Simulation summary

| Formula | Space group | Case | observed | Theory | Remark | Result |
|---|---|---|---|---|---|---|
| CuS3ScSn | P21/m | - | - | r2SCAN meta-GGA | - | 3d orbital population per Cu atom (occupied states) 9.7; mean energy of the filled copper 3d states measured from the valence band edge -2.34 eV; 3d orbital population per Sc atom (occupied states) 1.7; 5s orbital population per Sn atom (occupied states) 1.9; mean energy of the filled tin 5s states measured from the valence band edge -5.75 eV; 5p orbital population per Sn atom (occupied states) 1.6 |
| HgNa4P2 | R-3m | -0.75% [0001] uniaxial strain | - | DFT (PBEsol) | doubtful | CBM effective mass 0.22 m_0 |
| F5Mn2 | C2/m | transition: Néel | F5Mn2 (phase not stated): Curie-Weiss temperature -45 K (magnetic susceptibility) | HSE06 fit to orders | - | Néel temperature in the mean-field approximation from a fit to HSE06 energies of magnetic configurations 280 K; paramagnetic Curie temperature θp by energy-mapping analysis with HSE06 171 K; magnon band width W_mag (HSE06 fit to spin configurations) 63 meV; magnon velocity from HSE06 energy mapping 6.2 km s⁻¹ |
| AgTi(SO4)2 | C2/m | - | - | r²SCAN+U shifted to the HSE06 gap | - | n∞ 1.72; ε_inf 2.97; real part of the complex refractive index at 589 nm 1.75; optical anisotropy Δn in the long-wavelength limit 0.014; optical birefringence at 589 nm 0.014; Abbe number 39 |
| Ho5Ir2O12 | C2/m | - | - | r2SCAN meta-GGA | - | minimum iridium–oxygen bond distance d_min 1.95 Å; minimum holmium–oxygen bond distance d_min 2.27 Å |
| BIr | - | (11-20) thin film, ≈14-Å-thick layer | - | HISS | - | DOS within ~0.2 eV of EF 0.264 states/eV per atom |
| C12H4CoS12 | P-1 | - | - | r²SCAN+rVV10 | - | plasma energy ħω_p 0.37 eV; vF,rms 1.31 ×10⁵ m/s; resistivity–mean free path product (ρλ) 527 ×10⁻¹⁶ Ω m²; lowest plasma frequency ωp 0.15 eV; maximum plasma frequency 0.48 eV; ρ × λ (best axis) 336 ×10⁻¹⁶ Ω m² |
| Ge6LuMn6 | P6/mmm | - | - | r2SCAN meta-GGA | - | ρλ along the worst axis 93.4 ×10⁻¹⁶ Ω m² |
| FeGaMn | Pnma | - | - | r2SCAN meta-GGA | - | formation energy per atom -0.1 eV atom⁻¹ |
| Cd5Mg2STe6 | Cm | - | - | PET-OMat-S+D3(BJ) (machine-learned potential) | without LO-TO splitting | ω_max(Γ) 337 1/cm |
| Sr2InSbO6 | P21/c | - | - | r2SCAN meta-GGA | - | EFG tensor eigenvalue Vzz for Sr -4.74 ×10²¹ V/m²; asymmetry parameter η of the Sr EFG tensor 0.58; Sr quadrupolar coupling constant CQ (absolute value) 35.0 MHz; highest Sr NQR frequency 5.67 MHz; EFG tensor eigenvalue Vzz for In 0.87 ×10²¹ V/m²; asymmetry parameter η of the In EFG tensor 0.25 |
| CrGeO6V | P42nm | for T = 600 K | - | r²SCAN+U | - | median free path ℓ of the phonons that carry heat 7.8 nm; median speed of heat-carrying phonons 4.2 km s⁻¹; median lifetime of the phonons responsible for heat conduction 1.8 ps |
| Al4CaS7 | Pmn21 | - | - | r2SCAN meta-GGA | signs depend on the cell's orientation | piezoelectric coefficient d15 23.2 pC/N; piezoelectric coefficient d24 9.5 pC/N; piezoelectric coefficient d31 3.4 pC/N; piezoelectric coefficient d32 2.8 pC/N; piezoelectric coefficient d33 1.1 pC/N |
| Co9Si2Y | I41/amd | V_Si⁰ defect, Si-rich growth conditions | - | r2SCAN meta-GGA | - | unrelaxed E_form 3.18 eV; variation of the total magnetic moment 3.4 μ_B |
| CoNi2Pt(110) surface | P4mm | film thickness 7.4 Å | - | HSE06 hybrid DFT | - | calculated electronic band gap 0.0 eV |
| CeP2Sr | R-3m | - | - | r²SCAN+rVV10 | - | EFG tensor eigenvalue Vzz for Sr -2.30 ×10²¹ V/m²; asymmetry parameter η of the Sr EFG tensor 0.00; Sr quadrupolar coupling constant CQ (absolute value) 17.0 MHz; highest Sr NQR frequency 2.83 MHz; EFG tensor eigenvalue Vzz for Ce 5.89 ×10²¹ V/m²; asymmetry parameter η of the Ce EFG tensor 0.00 |
| La3NiPd2 | P21/m | - | - | r2SCAN meta-GGA | - | bandwidth of hyperbolic dispersion 0.00 eV; absorptive part ε2 of the interband dielectric function averaged from 800 to 2500 nm 34 |
| CsSeCN | Pnma | - | - | r²SCAN+rVV10 | - | Cs-projected ⟨ωph⟩ 57 1/cm; C-projected ⟨ωph⟩ 718 1/cm; N-projected ⟨ωph⟩ 514 1/cm; Se-projected ⟨ωph⟩ 107 1/cm |
| MgHfO3 | R-3 | - | - | SevenNet-l3i5 (machine-learned potential) | - | VRH shear modulus G 68.62 GPa; polycrystalline Young's modulus (Hill) 177.5 GPa; single-crystal elastic constant C11 273.3 GPa; single-crystal elastic constant C12 126.3 GPa; single-crystal elastic constant C13 76.79 GPa; single-crystal elastic constant C33 207.3 GPa |
| Cd2PSb3Sn2 | C2 | mobile electrons | - | r²SCAN + SOC | The undoped crystal's own electrons and holes change the coefficient by 10 μV/K or more up to 10¹⁸ per cm³ at 600 K and up to 10¹⁹ at 900 K, and the second set's often at heavier doping and lower temperature too. Those values hang on the gap, and on giving electrons and holes the same relaxation time. r2SCAN usually makes a gap too narrow. HSE06 gives these bands a gap of 0.26 eV | thermoelectric power (TEP) at 900 K with doping of 1e+18 per cubic centimetre -88 uV/K; thermoelectric power (TEP) at 900 K with doping of 1e+19 per cubic centimetre -149 uV/K; thermoelectric power (TEP) at 900 K with doping of 1e+20 per cubic centimetre -157 uV/K |
| AgKO4P | Pna21 | - | - | HSE06 hybrid DFT | - | calculated smallest direct band-gap energy Eg,dir 1.76 eV |
| C14H8N2O6U | P-1 | - | - | r²SCAN+rVV10 shifted to the HSE06 gap | - | n∞ 1.94; ε_inf 3.76; real part of the complex refractive index at 589 nm 2.05; optical anisotropy Δn in the long-wavelength limit 0.680; optical birefringence at 589 nm 0.882; direct absorption edge (α = 1 μm⁻¹) 2.82 eV |
| CCa2Co2Sn2 | C2/m | - | - | r2SCAN meta-GGA | - | C11 103 GPa; C12 56.5 GPa; C13 50.6 GPa; C22 141 GPa; C23 41.0 GPa; C33 112 GPa |
| BiRu2Sc6 | Immm | - | - | r2SCAN meta-GGA | - | minimum scandium–ruthenium bond distance d_min 2.55 Å; minimum ruthenium–bismuth bond distance d_min 3.02 Å; minimum scandium–bismuth bond distance d_min 3.04 Å |